Computed values

- Y3AlTe6 (space group I41/amd): r²SCAN volume of the unit cell 2816 Å³, number of atoms in the cell 80
- intermetallic CaLaPt₄ (space group F4̄3m, #216): r²SCAN cell volume V (Z = 4) 463.9 Å³
- AlGaTeSe4 (space group I-4): PBEsol+D3(BJ) volume of the unit cell 333.4 Å³, number of formula units Z 2
- Ba₃In₂Ge₂ (barium indium germanide) (space group Immm, #71): PET-OMat-S (machine-learned potential) unit-cell volume 496.5 Å³, number of formula units Z 2, volume per atom 35.46 Å³
- Ba₂O₂F₂ (space group C2/m, #12): r²SCAN volume of the unit cell (12 atoms) 216.2 Å³
- LiFeP (lithium iron phosphide) (space group P4/nmm, #129): vdW-DF2 volume of the unit cell 84.97 Å³, number of atoms in the cell 6, volume per atom 14.16 Å³
- intermetallic MgCoIrSn (space group F4̄3m, #216): MACE-MPA-0 (machine-learned potential) unit-cell volume 245.9 Å³, number of formula units Z 4
- intermetallic LaAgAl₆ (space group P4/mmm, #123): r2SCAN+SOC volume of the conventional unit cell 162.6 Å³, number of formula units Z 1